{"formula": "orthorhombic BiCr2IrO8", "sg": "No. 65", "xc": "r2SCAN+U", "net magnetization [μB per atom]": 0.33}
{"formula": "orthorhombic Cs2MnAlS4", "sg": "No. 70", "xc": "r2SCAN+rVV10", "net magnetization [μB per atom]": 0.00}
{"formula": "CrNi5", "sg": "P-62m", "case": "(10-10) surface, 3.7 Å film", "xc": "GGA-PBEsol", "net magnetization [μB per atom]": 0.62}
{"formula": "spinel MnIn2O4", "xc": "r2SCAN+U", "net magnetization [μB per atom]": 0.00}
{"formula": "tetragonal IrCo8", "sg": "No. 139", "xc": "r²SCAN", "net magnetization [μB per atom]": 1.77}
{"formula": "cubic Cu2ZnGa", "sg": "No. 225", "xc": "r²SCAN", "net magnetization [μB per atom]": 0.00}
{"formula": "triclinic CsScBr4", "sg": "No. 2", "xc": "HSE", "net magnetization [μB per atom]": 0.00}
{"formula": "monoclinic CrPd8Pt2", "sg": "No. 12", "xc": "r²SCAN", "net magnetization [μB per atom]": 0.15}
{"formula": "Pu2HBr3", "sg": "C2/m", "xc": "r2SCAN+U", "net magnetization [μB per atom]": 2.00}
{"formula": "monoclinic Ca7Mg4AuO12", "sg": "No. 8", "xc": "PBE0", "net magnetization [μB per atom]": 0.00}
{"formula": "tetragonal V2Co2Rh", "sg": "No. 127", "xc": "r²SCAN", "net magnetization [μB per atom]": 0.00}
{"formula": "orthorhombic MoAu5", "sg": "No. 65", "xc": "HSEsol", "remark": "not the ground state", "net magnetization [μB per atom]": 0.57}
{"formula": "Ag16Ge7O20(PO4)", "sg": "P1", "xc": "HSE", "net magnetization [μB per atom]": 0.00}
{"formula": "trigonal Th2PuSe3", "sg": "No. 164", "xc": "r2SCAN+rVV10", "net magnetization [μB per atom]": 0.00}
{"formula": "HfCrCN", "sg": "P3m1", "xc": "r²SCAN", "remark": "not the ground state", "net magnetization [μB per atom]": 0.26}
{"formula": "tetragonal FePd15Bi4", "sg": "No. 123", "xc": "r²SCAN", "net magnetization [μB per atom]": 0.20}
{"formula": "tetragonal TiPd3Zn2", "sg": "No. 123", "xc": "HSE", "net magnetization [μB per atom]": 0.14}
{"formula": "monoclinic NaTlNpCl5", "sg": "No. 15", "xc": "r2SCAN+rVV10", "net magnetization [μB per atom]": 0.50}
{"formula": "CaPuI6", "sg": "R-3", "xc": "r2SCAN+rVV10", "net magnetization [μB per atom]": 0.50}
{"formula": "trigonal Ni4Al7Se2", "sg": "No. 164", "xc": "r²SCAN", "net magnetization [μB per atom]": 0.00}
{"formula": "orthorhombic Y4IrSe2", "sg": "No. 63", "xc": "r2SCAN+rVV10", "net magnetization [μB per atom]": 0.04}
{"formula": "trigonal Pu2O2S", "sg": "No. 164", "xc": "HSE", "net magnetization [μB per atom]": 2.00}
{"formula": "monoclinic Li3FeAl2O6", "sg": "No. 12", "xc": "r2SCAN+U", "net magnetization [μB per atom]": 0.00}
{"formula": "tetragonal ordered SrMnSn0.75Ge0.25", "sg": "No. 107", "xc": "GGA-PBEsol", "remark": "not the ground state", "net magnetization [μB per atom]": 1.22}
{"formula": "orthorhombic VCrNi6", "sg": "No. 38", "xc": "r²SCAN", "net magnetization [μB per atom]": 0.61}
{"formula": "orthorhombic Mn2Co3Si", "sg": "No. 65", "case": "(001) plane strained biaxially by +3%", "xc": "r²SCAN", "net magnetization [μB per atom]": 1.58}
{"formula": "orthorhombic VCo5", "sg": "No. 65", "xc": "r²SCAN", "remark": "doubtful", "net magnetization [μB per atom]": 1.07}
{"formula": "monoclinic NH4V(NH3)O(PO4)", "sg": "No. 4", "xc": "r2SCAN+U+rVV10", "net magnetization [μB per atom]": 0.06}
{"formula": "tetragonal Cr5Ir", "sg": "No. 123", "case": "(100) plane strained biaxially by -2%", "xc": "GGA-PBEsol", "net magnetization [μB per atom]": 0.00}
{"formula": "hexagonal Ni3Rh", "sg": "No. 194", "xc": "r²SCAN", "net magnetization [μB per atom]": 0.85}
{"formula": "monoclinic GdIrBr6", "sg": "No. 5", "xc": "r2SCAN+rVV10", "net magnetization [μB per atom]": 0.88}
{"formula": "tetragonal Hf3Ni4Sb4", "sg": "No. 121", "xc": "r²SCAN", "net magnetization [μB per atom]": 0.00}